Calculated properties

We ran B3LYP-D3(BJ) saddle energies with OrbMol vibrations in transition-state theory and a hole-coating simulation on GeCl3(NMe2), 400 °C and found that its log₁₀ of the saturation dose for coating the hole, in Pa·s is 4.16 and its log₁₀ θ (slower surface) is -0.05. When LuInN2 (R-3m) is calculated with G0W0 with the Wannier-Mott model (from r2SCAN) (remark: with the Wannier-Mott model standing in for that equation, estimated for the indirect exciton, with the direct one at 2.71 eV), the calculated optical bandgap at the G0W0/BSE level is 2.41 eV. When CsNaBe2Cl6 (P1) is calculated with HSE06, the calculated electronic band gap is 6.93 eV. When the potassium calcium scandium oxide KCa2ScO4 (No. 65) is calculated with r2SCAN+rVV10, the volume per atom is 13.5 Å³/atom. We ran r²SCAN on Na5CuO2S (P4/mmm) and found that its enthalpy of formation is -1.27 eV/atom. We ran PW91 on wurtzite AlN and found that its hole effective mass (harmonic mean over directions) is 0.674 m₀. We ran SevenNet-0 (machine-learned potential) on the (100) ordered Zr0.5Ti0.5Si surface (No. 31) (7.5-Å-thick slab) and found that its surface energy per unit area is 1.79 J m⁻². When the (310) surface of Po (Pm-3m) is calculated with r2SCAN+rVV10, the surface energy per unit area is 0.39 J m⁻².